Computed values

| formula | symmetry | system | functional | lowest optical phonon at the zone centre (negative if imaginary) [cm⁻¹] |
|---|---|---|---|---|
| ordered ZnS₀.₅Te₀.₅ | P3m1, No. 156 | uniaxial [112̄0] strain of +1% | MACE-MPA-0 (machine-learned potential) | 30.03 |
| HfTaV4 | F-43m | - | HSE | -100.2 |
| Ca2Co3Au | R-3m | -1% biaxial strain in the (10-10) plane | GGA-PBEsol | 115.4 |
| Ba2GeO4 | Ama2 | - | SevenNet-l3i5 (machine-learned potential) | 54.00 |